- Ti4ZnSnC2 (P-6m2): r²SCAN stiffness coefficient c11 299 GPa, stiffness coefficient c12 79.5 GPa, stiffness coefficient c13 61.7 GPa, stiffness coefficient c33 258 GPa, stiffness coefficient c44 77.5 GPa
- La23.5Zr17.7O35.3N23.5 glass: r2SCAN+rVV10 (remark: a learned potential made the glass) density (d) 5.918 g/cm3, elastic modulus (E) 83.855 GPa, mean coordination of the cations 5.893, mean bond length 2.357 Å, ΔE_form -2.808 eV per atom
- Pb5Zr3Ti2O15 (Cmm2): r2SCAN+SOC SOC-induced valence-band spin splitting 12 meV, spin-splitting coefficient αVB 0.37 eV Å, SOC-induced conduction-band spin splitting 23 meV
- Sr2GaNbO6 (No. 87): GGA-PBEsol frequency of the lowest Γ-point optical mode (negative values denote imaginary frequencies) 25.07 cm^-1
- Si21.4La14.3O64.3 glass: r2SCAN+rVV10 (remark: a learned potential made the glass) constant-volume specific heat (harmonic approximation, 500 K) 0.577 J/g·K, constant-volume specific heat (harmonic approximation, 600 K) 0.605 J/g·K
- BiYO3/LaLuO3 heterojunction, coherently strained to (001)-oriented BiYO3: a dielectric-dependent hybrid+SOC (remark: this method failed a lab check: barrier for electrons) barrier height for electrons going from BiYO3 to LaLuO3 2.298 eV
- TiPtS2Se2 (No. 164), P = 6 GPa: BEEF-vdW cell volume per atom 19 A^3/atom
- FeCu7 (No. 225), lattice fixed to that of FeIr7: BEEF-vdW theoretical Eg 0.0 eV